Calculated properties

r²SCAN gives BeCd2SeTe2 in Imm2 a bulk modulus of 50 GPa. Boltzmann equation in PET-MAD, on a structure that the potential relaxed and DFT didn't predicts that magnesium zirconate in R-3 (temperature: 300) has an average lattice thermal conductivity at 300 K from the Boltzmann transport equation with a machine-learned potential of 8.68 W m-1 K-1, a lattice thermal conductivity along the most conductive direction at 300 K from the Boltzmann transport equation with a machine-learned potential of 8.85 W m-1 K-1, a phonon thermal conductivity κph in the direction where it is lowest, from the Boltzmann equation with an ML potential at 300 K of 8.59 W m-1 K-1, a ratio of maximum to minimum directional lattice thermal conductivity at 300 K from the Boltzmann transport equation with a machine learning interatomic potential of 1.03, a directionally averaged lattice thermal conductivity κL of the isotopically pure crystal at 300 K from the phonon BTE with an ML potential of 8.81 W m-1 K-1 and a mode-averaged relative phonon linewidth ⟨Γ/ω⟩ (MLFF + BTE, 300 K) of 1.91 %.